Computed values

Tl3Yb (Pm-3m, no. 221) / DFT-PBEsol / cell volume: 104.2 Å³ / number of atoms in the cell: 4 / volume per atom: 26.04 Å³
O8Sr3TaV (R3m, no. 160) / HISS / volume of the conventional unit cell (hexagonal axes, Z = 3): 578.5 Å³
h-Al2Ti / EAM (force field) / volume of the conventional unit cell: 199.3 Å³ / number of atoms in the cell: 12 / volume per atom: 16.61 Å³
tin(IV) oxide (Pmn21, no. 31) / DFT-r2SCAN / unit cell volume: 67.52 Å³ / number of formula units Z: 2
Nb2S2SeTe (P3m1, no. 156) / PBE+D3(BJ) / cell volume: 124.7 Å³ / number of atoms in the cell: 6
gallium(III) antimonide-I / DFT (LDA) / cell volume: 222.1 Å³ / number of atoms in the cell: 8
lead monosulfide (P63/mmc, no. 194) / DFT-PBE / unit cell volume: 132.0 Å³ / number of formula units Z: 2
CdHgS2 (Pnma, no. 62) / r²SCAN+rVV10 / unit-cell volume: 384.8 Å³ / number of formula units Z: 4
ScTi5 (P-62m, no. 189) / DFT-r2SCAN / unit cell volume: 109.7 Å³ / number of atoms in the cell: 6
half-Heusler MgNiSb / DFT-r2SCAN / unit cell volume (Z = 4): 219.6 Å³
TlHSe (P-1) / HSE06+D3 / cell volume V (6 atoms): 156.5 Å³
Al3CuSc3Si2 (P-62m, no. 189) / DFT-r2SCAN / cell volume V: 150.4 Å³ / number of formula units Z: 1 / volume per atom: 16.71 Å³